Simulation summary

With r²SCAN, we obtain for SnTi₃ (P4/mmm, No. 123) a density of electronic states g(E) within roughly 0.2 eV on either side of the Fermi level of 1.221 states/eV per atom, a ⟨vF⟩ of 1.959 10⁵ m/s, a direction-averaged ωp of 2.876 eV, an ωp (basal plane) of 2.872 eV, a Drude ħω_p (c-axis component) of 2.883 eV and a direction-averaged ρλ of 16.66 10⁻¹⁶ Ω m².
With r²SCAN, we obtain for InPd₂ (C2/m, No. 12) a density of electronic states g(E) within roughly 0.2 eV on either side of the Fermi level of 0.279 states/eV per atom, a shear modulus (VRH average) of 49.69 GPa, an E_VRH of 134.0 GPa, a Poisson's ratio (Hill) of 0.348, an isotropic aggregate VP of 4.402 km s⁻¹ and a polycrystalline transverse sound velocity of 2.126 km s⁻¹.
Calculations on Ti₂CuCo (Imm2, No. 44) (on the lattice of CoCuAl2) with PBEsol+SOC yield a density of electronic states g(E) within roughly 0.2 eV on either side of the Fermi level of 1.069 states/eV per atom.
With r2SCAN+SOC, we obtain for RuGdSi (P4/nmm, No. 129) a density of electronic states g(E) within roughly 0.2 eV on either side of the Fermi level of 0.542 states/eV per atom, a highest spin magnetic moment among all atomic sites of 6.938 μB and a maximum absolute site-resolved orbital moment m_orb of 0.018 μB.
Calculations on Mo₂Ta₂Nb₃ (R-3m, No. 166) with WC yield a density of electronic states g(E) within roughly 0.2 eV on either side of the Fermi level of 0.955 states/eV per atom.
Calculations on Ni₆Sc₂B (Fm-3m, No. 225) with WC (remark: doubtful: the average over energy may be far from the value at the Fermi level itself, and can even change the other way) yield a density of electronic states g(E) within roughly 0.2 eV on either side of the Fermi level of 0.702 states/eV per atom.
With LDA+SOC, we obtain for MgAuCu2 (I-4m2) a density of electronic states g(E) within roughly 0.2 eV on either side of the Fermi level of 0.305 states/eV per atom and a ⟨vF⟩ of 10.50 10⁵ m/s.
Calculations on PbP (R3m) with optB88-vdW yield a density of electronic states g(E) within roughly 0.2 eV on either side of the Fermi level of 0.251 states/eV per atom and a ⟨vF⟩ of 5.029 10⁵ m/s.
With r2SCAN+rVV10+SOC, we obtain for TiVGe2Si2 (C2) (on the lattice of TiNbGe2Si2) a density of electronic states g(E) within roughly 0.2 eV on either side of the Fermi level of 0.389 states/eV per atom.
With rev-vdW-DF2, we obtain for Nb₃Te₂ (I4/mmm, No. 139) (+2% biaxial strain in the (001) plane) a density of electronic states g(E) within roughly 0.2 eV on either side of the Fermi level of 0.575 states/eV per atom and a half-trace of the in-plane stress tensor (compression negative) of 4.609 GPa.
Calculations on Ta3Mn2Fe (P4/mmm) (on the lattice of V3Mn2Fe) with DFT-LDA yield a density of electronic states g(E) within roughly 0.2 eV on either side of the Fermi level of 0.553 states/eV per atom and a highest spin magnetic moment among all atomic sites of 0.000 μB.
Calculations on Sr2PtCoSi2 (P-4m2) (+1.6% biaxial strain in the (001) plane) with SCAN yield a density of electronic states g(E) within roughly 0.2 eV on either side of the Fermi level of 0.548 states/eV per atom.
With GGA-PBEsol, we obtain for Ni₅V (Cmmm, No. 65) a density of electronic states g(E) within roughly 0.2 eV on either side of the Fermi level of 1.094 states/eV per atom, a shear modulus (VRH average) of 106.7 GPa, an E_VRH of 278.4 GPa, a Poisson's ratio (Hill) of 0.305, an isotropic aggregate VP of 6.508 km s⁻¹ and a polycrystalline transverse sound velocity of 3.448 km s⁻¹.
Calculations on CdNi₂Sc₃ (P4/mmm, No. 123) with GGA-PBEsol yield a density of electronic states g(E) within roughly 0.2 eV on either side of the Fermi level of 0.706 states/eV per atom, a shear modulus (VRH average) of 42.35 GPa, an E_VRH of 110.9 GPa, an elastic stiffness coefficient c11 of 162.7 GPa, an elastic stiffness coefficient c12 of 61.40 GPa and an elastic stiffness coefficient c13 of 78.64 GPa.
With HISS+SOC, we obtain for Mg₂SrSi₂ (I4/mmm, No. 139) a density of electronic states g(E) within roughly 0.2 eV on either side of the Fermi level of 0.154 states/eV per atom.
Calculations on GeMoF₆ (R-3, No. 148) with r²SCAN yield a density of electronic states g(E) within roughly 0.2 eV on either side of the Fermi level of 0.867 states/eV per atom, a spin polarisation in the vicinity of the Fermi level of 100 % and a highest spin magnetic moment among all atomic sites of 1.770 μB.
With HSE, we obtain for Pt₄VSi₅ (P3m1, No. 156) (+1.6% biaxial strain in the (0001) plane) a density of electronic states g(E) within roughly 0.2 eV on either side of the Fermi level of 0.246 states/eV per atom, a total energy per atom referenced to zero strain of 8.236 meV per atom and a half-trace of the in-plane stress tensor (compression negative) of 5.072 GPa.
Calculations on Al₂La₂Se (R-3m, No. 166) with HSE yield a density of electronic states g(E) within roughly 0.2 eV on either side of the Fermi level of 0.316 states/eV per atom, a shear modulus (VRH average) of 46.15 GPa, an E_VRH of 112.2 GPa, an elastic stiffness coefficient c11 of 144.2 GPa, an elastic stiffness coefficient c12 of 35.86 GPa and an elastic stiffness coefficient c13 of 40.44 GPa.
With vdW-DF3-opt1, we obtain for Mo₂V₅ (I4/mmm, No. 139) (at 2.5 GPa) a density of electronic states g(E) within roughly 0.2 eV on either side of the Fermi level of 1.157 states/eV per atom.
Calculations on a (001)-oriented surface of Ti₄CSb₂ (I4/mmm, No. 139) (21.0 Å film) with DFT-LDA yield a density of electronic states g(E) within roughly 0.2 eV on either side of the Fermi level of 1.004 states/eV per atom.
With TM, we obtain for AgWSr₂O₆ (C2/m, No. 12) a density of electronic states g(E) within roughly 0.2 eV on either side of the Fermi level of 0.300 states/eV per atom.
Calculations on VNaCs₂I₆ (P-3m1, No. 164) (+3% shear strain between [1-100] and [0001]) with DFT-LDA (remark: doubtful: the average over energy may be far from the value at the Fermi level itself, and can even change the other way) yield a density of electronic states g(E) within roughly 0.2 eV on either side of the Fermi level of 0.734 states/eV per atom.
With vdW-DF3-opt2, we obtain for Ru₂YGeP (I4mm, No. 107) a density of electronic states g(E) within roughly 0.2 eV on either side of the Fermi level of 0.348 states/eV per atom.
Calculations on PbGe₄Si (P3m1, No. 156) with optB88-vdW yield a density of electronic states g(E) within roughly 0.2 eV on either side of the Fermi level of 0.109 states/eV per atom.
With DFT-LDA, we obtain for GaAg (Pm-3m, No. 221) a density of electronic states g(E) within roughly 0.2 eV on either side of the Fermi level of 0.358 states/eV per atom and a ⟨vF⟩ of 11.33 10⁵ m/s.
Calculations on Sn₂Co (I4/mcm, No. 140) (+1.2% uniaxial strain along [100]) with GGA-PBEsol yield a density of electronic states g(E) within roughly 0.2 eV on either side of the Fermi level of 0.481 states/eV per atom, a total energy per atom referenced to zero strain of 1.511 meV per atom and an axial stress under uniaxial loading (tensile positive) of 2.330 GPa.
Calculations on ordered Sc₃Al₀.₅Ga₀.₅N (Fm-3m, No. 225) with r²SCAN yield a density of electronic states g(E) within roughly 0.2 eV on either side of the Fermi level of 0.467 states/eV per atom.
With optB88-vdW, we obtain for Pt₃Nb (P4/mmm, No. 123) a density of electronic states g(E) within roughly 0.2 eV on either side of the Fermi level of 0.772 states/eV per atom and a ⟨vF⟩ of 5.804 10⁵ m/s.
With r2SCAN+rVV10, we obtain for Al₃Cu₂NiY₃ (P-62m, No. 189) a density of electronic states g(E) within roughly 0.2 eV on either side of the Fermi level of 0.721 states/eV per atom.
Calculations on AlPd₂HfSr (I-4m2, No. 119) with r²SCAN yield a density of electronic states g(E) within roughly 0.2 eV on either side of the Fermi level of 0.867 states/eV per atom, a direction-averaged ωp of 3.740 eV, an ωp (basal plane) of 4.085 eV, a Drude ħω_p (c-axis component) of 2.929 eV, a direction-averaged ρλ of 13.36 10⁻¹⁶ Ω m² and a ρλ figure of merit for basal-plane transport of 11.77 10⁻¹⁶ Ω m².
Calculations on Mg3Pd4Ga2 (P-3m1) with HSE12s+SOC yield a density of electronic states g(E) within roughly 0.2 eV on either side of the Fermi level of 0.289 states/eV per atom.
With r²SCAN, we obtain for the (11-20) surface of VMo3Ga2C2 (P3m1) (4.5 Å film) (remark: doubtful: the average over energy may be far from the value at the Fermi level itself, and can even change the other way) a density of electronic states g(E) within roughly 0.2 eV on either side of the Fermi level of 0.701 states/eV per atom.